{"formula": "ZrMnPd6", "sg": "P4/mmm", "xc": "DFT-r2SCAN", "energy of formation [eV per atom]": -0.64}
{"formula": "Rb₃Tl₃SrBr₈", "sg": "R3̄m, No. 166", "xc": "r2SCAN+rVV10", "volume [Å³ per atom]": 40.2}
{"formula": "ordered Mo₀.₃₇₅W₀.₆₂₅", "sg": "C2, No. 5", "xc": "SevenNet-l3i5 (machine-learned potential)", "lowest optical phonon at the zone centre (negative if imaginary) [cm⁻¹]": 104.2}
{"formula": "manganese(III) metaphosphate", "sg": "Pccn, No. 56", "xc": "r2SCAN+U", "distance to the next valence band of its spin [eV]": 0.05}